Computed values

Mn8Ca6Sr2O21 (space group P1, triclinic) by r²SCAN+U -> volume of the unit cell (37 atoms) 442.1 Å³
NaLaBe4N4 (space group P4/nbm) by r2SCAN -> volume of the unit cell (20 atoms) 221.8 Å³, volume per atom 11.09 Å³
AlSrGeH (space group P3m1, trigonal) by r²SCAN+rVV10 -> volume of the unit cell 76.72 Å³, number of atoms in the cell 4
Ti2LuCsO6 (space group Amm2, orthorhombic) by r2SCAN -> volume of the unit cell 255.1 Å³, number of atoms in the cell 20
Zn2MoHf3 (space group Cmmm, orthorhombic) by r2SCAN -> volume of the unit cell (24 atoms) 431.8 Å³
HfMgRb2S4 (space group P2/c, monoclinic) by r²SCAN+rVV10 -> volume of the unit cell (Z = 2) 381.3 Å³
Ag2GeS3 (space group Cmc21, orthorhombic) by r2SCAN -> volume of the unit cell (Z = 4) 535.2 Å³
Ga3CuSb2Se2 (space group P-4m2, tetragonal) by r²SCAN+D4 -> volume of the unit cell 200.2 Å³, number of atoms in the cell 8, volume per atom 25.02 Å³
PdNiGe2 (space group Pmn21) by PET-OMat-S (machine-learned potential) -> volume of the unit cell (8 atoms) 121.8 Å³, volume per atom 15.22 Å³
SnGe3 (space group C2/m, monoclinic) by GFN1-xTB (tight binding) -> volume of the unit cell (16 atoms) 417.7 Å³
Cs3CuO2 (space group P21/m) by r2SCAN -> volume of the unit cell (12 atoms) 336.7 Å³, volume per atom 28.06 Å³
H2As2ZrO6 (space group P-3m1, trigonal) by SevenNet-l3i5+D3(BJ) (machine-learned potential) -> volume of the unit cell (11 atoms) 160.8 Å³